{"formula": "α-Sn", "sg": "Fd-3m", "xc": "MACE-MPA-0 (machine-learned potential)", "volume of the unit cell (8 atoms) [Å³]": 286.4, "volume per atom [Å³]": 35.79}
{"formula": "MoB2", "sg": "P63/mmc", "xc": "r²SCAN", "volume of the unit cell [Å³]": 109.7, "number of formula units Z": 4, "volume per atom [Å³]": 9.144}
{"formula": "WSSe", "sg": "P-3m1", "xc": "MACE-MPA-0+D3(BJ) (machine-learned potential)", "volume of the unit cell (Z = 2) [Å³]": 113.7}
{"formula": "CuTeI", "sg": "P21/c", "xc": "r2SCAN+rVV10", "volume of the unit cell (12 atoms) [Å³]": 360.1}
{"formula": "dibarium ferrite (Ba2Fe2O5)", "sg": "C2", "xc": "r2SCAN+rVV10", "volume of the unit cell (Z = 2) [Å³]": 284.6}
{"formula": "Au4Sn3GeAs4", "sg": "P1", "xc": "PBEsol", "volume of the unit cell [Å³]": 281.4, "number of formula units Z": 1, "volume per atom [Å³]": 23.45}
{"formula": "V3Nb3CN5", "sg": "Cm", "xc": "PBEsol", "volume of the unit cell [Å³]": 228.4, "number of atoms in the cell": 24}
{"formula": "BaAgSb", "sg": "I41md", "xc": "r2SCAN+rVV10", "volume of the unit cell [Å³]": 377.8, "number of atoms in the cell": 12}